Task: estimate the rev-vdW-DF2 result for monoclinic Mg4Pt3AuGa2 (C2, monoclinic) (remark: doubtful: it includes the strain energy of another functional's geometry).
Answer: enthalpy of mixing ΔH_mix from the Immm end members Mg2Pt2Ga and Mg2Au2Ga -3.946 meV/atom